* Sn3GeSi8 [C2]: r²SCAN unit cell volume 567.0 Å³, number of atoms in the cell 24
* MgMnTiP3O12 [Cc]: r2SCAN+U conventional cell volume (72 atoms) 864.0 Å³
* AgCuSe4O10 [P-1]: rVV10 volume of the unit cell (Z = 1) 238.4 Å³
* AlIn3As2Sb2 [Fmm2]: GGA-PBEsol unit cell volume 956.2 Å³, number of formula units Z 4
* Ag8Se [I4/mmm]: HSE cell volume 326.3 Å³, number of atoms in the cell 18
* Ti3CrO8 [Pmmm]: r²SCAN cell volume V 122.5 Å³, number of formula units Z 1, volume per atom 10.21 Å³
* Tl2CuGeCl5 [Cmc21]: r2SCAN+rVV10 conventional cell volume (36 atoms) 925.9 Å³
* SnGeO4 [Cmmm]: GGA-PBE cell volume V 133.9 Å³, number of formula units Z 2